[r²SCAN] VW5Al2 (P-4m2, tetragonal): bulk modulus = 253 GPa
[r²SCAN] BaOsF6 (R-3, rhombohedral): energy above hull = 0.0 meV/atom, cohesive energy = 4.76 eV/atom, density = 6.39 g/cm³, formation energy with spin-orbit coupling = -2.830 eV/atom
[r²SCAN] TlScSb2O8 (Cmmm): mean electron effective mass = 0.30 m_e
[phonons alone in r²SCAN, at 300 K] Y2Rh3In (P-3m1, trigonal): mean free path of electrons at 300 K in r2SCAN, with any correction for spin-orbit coupling = 16.1 nm, phonon-limited resistivity at 300 K = 18.72 μΩ cm
[r²SCAN] RbNbB2O6 (Pmn2_1, orthorhombic): strongest Raman line = 686 cm-1, strongest Raman line percent of area = 47, strongest Raman line efficiency = 620 ×10⁻⁹ per cm per sr, total Raman efficiency = 1300 ×10⁻⁹ per cm per sr, mean electronic permittivity = 3.16
[r²SCAN+rVV10] C9H6N2O5 (P-1, triclinic): distance to the next valence band = 0.00 eV
[PBEsol] Ti2GeN (P6_3/mmc, hexagonal): bulk modulus = 183 GPa
[r²SCAN] CaCoSn (P4/nmm, tetragonal): net magnetic moment = 0.43 μB/atom
[r²SCAN] Y2PtGa3 (Cm, monoclinic): bulk modulus = 98 GPa
[r²SCAN] Hg2MgZn3S6 (Cm, monoclinic): mean electron effective mass = 0.16 m_e
[r²SCAN+rVV10] silica(01-11) [P3_221]/indium phosphide (110) [F-43m] interface: shortest distance across = 1.68 Å
[r²SCAN] Sr3W2O9 (R-3c): field gradient Vzz (Sr) = -0.97 ×10²¹ V/m², field gradient's asymmetry (Sr) = 0.85, quadrupole coupling size (Sr) = 7.16 MHz, highest NQR line (Sr) = 1.12 MHz, field gradient Vzz (W) = 24.3 ×10²¹ V/m², field gradient's asymmetry (W) = 0.00
[HSE06] Ag2Ga2S3Te (C2, monoclinic): hole mass (harmonic mean over directions) = 0.392 m_e
[r²SCAN] La2Mg4RuPt (Amm2): unscreened plasma energy of free electrons = 2.86 eV, least unscreened plasma energy over polarisations = 2.03 eV, lowest plasmon = 11.09 eV, plasmonic quality −ε1/ε2 at 633 nm = 0.14, sunlight absorbed by an opaque piece = 41 %, daylight through a 10 nm film = 27 %
[r²SCAN] K4RuO5 (C2, monoclinic): calculated band gap = 1.35 eV
[r²SCAN] V2TcC (R-3m, rhombohedral): bulk modulus = 272 GPa